First-principles data

Within GGA-PBEsol, TiVFeCo (F-43m) (remark: another spin order may be lower) is found to have a net magnetic moment of 1.70 μB per formula unit.

Ta3Ru5 (Pbam) was studied in r²SCAN, where its magnetic moment per formula unit equals 0.00 μB.

Within r²SCAN, La2W19O57 (P-1) is found to have a total spin moment per formula unit of 0.00 μB.

Within r²SCAN, YIn2 (Imma) is found to have a net moment of 0.00 μB/formula unit.

K2VO2(PO4) (Cc) was studied in GGA-PBEsol, where its total magnetic moment per formula unit equals 0.00 μB.

Within HSE06, Mn2Te (Cmcm) (remark: not the ground state) is found to have a magnetic moment per formula unit of 7.32 μB.

Within rMS-RPBEl, trimanganese dinitride (Mn3N2) (I4/mmm) (remark: not the ground state) is found to have a magnetic moment per formula unit of 7.48 μB.

Ca2MnN2 (I4/mmm) was studied in r2SCAN+rVV10, where its total magnetic moment per formula unit equals 0.00 μB.

layered lithium chromite was studied in PBEsol+U (remark: not the ground state), where its total magnetic moment per formula unit equals 3.0 μB.

CoSbO4 (F222) was studied in r2SCAN+U, where its net moment equals 0.00 μB/formula unit.

Within PBE+U, Y2MnFeO6 (Fm-3m) (remark: another spin order may be lower) is found to have a magnetic moment of 8.08 μB/formula unit.

CuAl3Te5 (C2221) was studied in r2SCAN+rVV10, where its magnetic moment equals 0.00 μB per formula unit.